Simulation summary

| Compound | Symmetry | Theory | Heat of formation [eV/atom] |
|---|---|---|---|
| RbAcS2 | P63/mmc | DFT-PBEsol | -1.9 |